full-Heusler HfRu2Sn; r2SCAN (remark: without LO-TO splitting); highest phonon wavenumber at q = 0 (without LO–TO splitting) 222 1/cm
Co4GeNb5 [C2/m]; r2SCAN; V/N 14.5 Å3/atom
Al3Ir(010) [Pnma], 11.5 Å thin film; HSE06 (remark: doubtful: it includes the strain energy of another functional's geometry); specific surface energy 1.65 J/m²
CCoLu [P42/mmc]; r2SCAN; elastic stiffness C11 367 GPa; elastic stiffness C12 51.1 GPa; elastic stiffness C13 74.7 GPa; elastic stiffness C33 204 GPa; elastic stiffness C44 55.8 GPa; elastic stiffness C66 44.1 GPa